Simulation summary

crystal, symmetry, functional, result
FeGaAl, I4mm, PET-OMat-S (machine-learned potential), unit cell volume (Z = 2) 78.04 Å³
In₂AlPTe₃, Cm, r2SCANh, unit cell volume 435.1 Å³; number of formula units Z 2; volume per atom 31.07 Å³
CaZnAl, Imm2, SevenNet-l3i5 (machine-learned potential), unit cell volume 264.2 Å³; number of formula units Z 4; volume per atom 22.01 Å³
Cd₂Zn₂Hg₂S₅Te, P1, r²SCAN, unit cell volume 299.2 Å³; number of formula units Z 1
PbSnSeTe, P4mm, PET-MAD-S 1.6 (machine-learned potential), unit cell volume 252.8 Å³; number of atoms in the cell 8
Au₂Sn₃Pb, P4̄m2, GGA-PBEsol, unit cell volume (6 atoms) 152.9 Å³; volume per atom 25.48 Å³
Li₄Ag₂ZnGe, R3m, SevenNet-0 (machine-learned potential), unit cell volume (hexagonal axes) 380.2 Å³; number of atoms in the cell 24
GaAl₂BN₄, P2₁, r²SCAN, unit cell volume 321.3 Å³; number of formula units Z 4; volume per atom 10.04 Å³
CaNiPN, P4/nmm, revTPSS, unit cell volume (8 atoms) 107.3 Å³
B1 PbTe, -, r2SCAN+rVV10, unit cell volume 274.4 Å³; number of atoms in the cell 8
PtAl₃, P3̄m1, revTPSS, unit cell volume (4 atoms) 62.05 Å³
LaPdAuIn, R3m, PET-MAD-S 1.6 (machine-learned potential), unit cell volume (hexagonal axes) 275.5 Å³; number of formula units Z 3; volume per atom 22.96 Å³
CaSbO₂I, Cmcm, r2SCANh, unit cell volume (20 atoms) 409.8 Å³; volume per atom 20.49 Å³
B₂S₂O₉, C2, GGA-PBE, unit cell volume (26 atoms) 323.7 Å³; volume per atom 12.45 Å³
Lu6MoSb2, P-62m, r2SCAN+rVV10, unit cell volume (9 atoms) 229.2 Å³
SnSi3, P1, GGA-PBEsol, unit cell volume (12 atoms) 247.6 Å³
MgGeSe₂, P3̄m1, GGA-PBEsol, unit cell volume 85.91 Å³; number of formula units Z 1
LaIrAs, P2₁3, r2SCAN+rVV10, unit cell volume 269.8 Å³; number of atoms in the cell 12
Lu₂NO, R3̄m, GGA-PBEsol, "unit cell volume (hexagonal axes, 12 atoms) 152.9 Å³"
CaRuF6, P312, r²SCAN, unit cell volume (8 atoms) 115.9 Å³
Zn2Cd2SeS3, P1, SevenNet-0 (machine-learned potential), unit cell volume 185.6 Å³; number of atoms in the cell 8; volume per atom 23.20 Å³
YSc₄GaN₆, C2, GGA-PBE, unit cell volume (Z = 2) 284.1 Å³
FeB-type HfSi, Pnma, HSE, unit cell volume (8 atoms) 135.9 Å³
Cu4Hf7S16, R-3m, r²SCAN, unit cell volume (hexagonal axes) 1667 Å³; number of atoms in the cell 81
Mg₃Se₂Te, Imm2, WC, unit cell volume (Z = 2) 345.9 Å³; volume per atom 28.82 Å³
Cs₂CuPdBr₅, P4/mmm, r2SCAN+rVV10, unit cell volume (9 atoms) 276.8 Å³
ScGaN₂, P4/mmm, GGA-PBE, unit cell volume 43.09 Å³; number of formula units Z 1
Cs₂EuO₂, P1̄, r²SCAN, unit cell volume (40 atoms) 1543 Å³
ZnBe2O3, Cmc21, r²SCAN, unit cell volume (Z = 4) 197.5 Å³
VF₃, Pm3̄m, SevenNet-l3i5 (machine-learned potential), unit cell volume 61.39 Å³; number of atoms in the cell 4
Sn₃SiGe₅C₉, P31m, DFT-LDA, unit cell volume 225.6 Å³; number of formula units Z 1
In₂S₃, R3m, r2SCAN+rVV10, unit cell volume (hexagonal axes) 359.8 Å³; number of atoms in the cell 15